First-principles data

When Mn7Sb10O18Br8 (P-1, triclinic) is calculated with r²SCAN+U+rVV10, the energy above the hull (EAH) is 0.0 meV/atom, the density ρ is 5.05 g/cm^3 and the SOC-corrected formation energy is -1.532 eV/atom.
When orthorhombic BaNb2O6 (C2221, orthorhombic) is calculated with r2SCAN, the Raman shift of the strongest line is 647 cm⁻¹, the Raman peak area percent (strongest line) is 23, the scattering efficiency of the strongest Raman-active phonon is 1100 ×10⁻⁹ per cm per sr, the combined scattering efficiency of all Raman-active modes is 4900 ×10⁻⁹ per cm per sr and the average ion-clamped dielectric constant is 4.88.
When electrons in Mg3(BO3)2 (Pnnm) is calculated with HSE06 + SOC, the thermoelectric power at 900 K and a carrier density of 1e+18 cm⁻³ is -535 uV/K, the thermoelectric power at 900 K and a carrier density of 1e+19 cm⁻³ is -338 uV/K and the thermoelectric power at 900 K and a carrier density of 1e+20 cm⁻³ is -156 uV/K.
We ran r2SCAN on Sc3AgO (I4/mcm) and found that its volume-specific absorption cross-section σ_abs/V of a small sphere in H₂O (400–700 nm) is 18 μm²/μm³ and its volume-specific absorption cross-section σ_abs/V of a small sphere in H₂O (700–1350 nm) is 5.9 μm²/μm³.
We ran r2SCAN on Hf2SnO6 (Pbcn, orthorhombic) and found that its mean atomic volume is 12.1 Å³ per atom.
When Ca5Bi3 (P63/mcm, hexagonal) is calculated with r²SCAN+rVV10, the equilibrium crystal shape (ECS) elongation is 1, the flatness of the minimum-surface-energy crystal shape is 1.36, the weighted surface energy of the Wulff shape is 0.68 J/m^2, the E_form (5 nm NP) is -0.861 eV/atom and the sphericity of the Wulff shape is 0.93.
When C6H3ClF5N (P-1, triclinic) is calculated with r²SCAN+rVV10 shifted to the HSE06 gap, the direct-transition absorption onset at α = 1 × 10⁴ cm⁻¹ is 5.53 eV, the calculated blueshift of the absorption onset from the bandgap is 0.60 eV, the direct-transition absorption onset at α = 10 × 10⁴ cm⁻¹ is 5.59 eV, the absorption coefficient at 589 nm from direct transitions is 0.00 per μm and the maximum theoretical PV efficiency for a 0.5-micrometer-thick absorber (direct absorption only) is 0.0 %.
We ran PBEsol on RbBaAs (F-43m, cubic) and found that its calculated band gap is 0.74 eV.
We ran HSE06 on CaGeTe2 (Pm, monoclinic) and found that its calculated band gap is 1.32 eV.
We ran r2SCAN on ZnAl2GeN4 (I-4, tetragonal) (temperature: 300) and found that its largest eigenvalue of κ_lat (r2SCAN, phonon BTE, T = 300 K) is 73.86 W/m-K, its Tr(κ_L)/3 of the isotopically pure material at 300 K (BTE, r2SCAN functional) is 78.43 W/m-K, its four-phonon scattering rate of heat-carrying phonons normalized to their total rate at 300 K (Boltzmann equation, r2SCAN functional) is 2.5 %, its phonon mean free path at 50% cumulative lattice thermal conductivity at 300 K (BTE, r2SCAN) is 420.3 nm, its κ_lat along the a axis at 300 K from the phonon Boltzmann equation in r2SCAN is 70.26 W/m-K and its κ_ph(300 K) parallel to b from the Peierls–Boltzmann equation at the r²SCAN level is 70.26 W/m-K.
When Sr2SiO4 (Fddd, orthorhombic) (600 K) is calculated with r2SCAN, the phonon frequency below which 50% of the heat is carried for a grain size of 100 nm is 70 cm⁻¹ and the phonon frequency below which 90% of the heat is carried for a grain size of 100 nm is 191 cm⁻¹.
We ran r2SCAN on Rb7NaBe2O6 (P-1, triclinic) and found that its mean atomic volume is 19.2 Å³ per atom.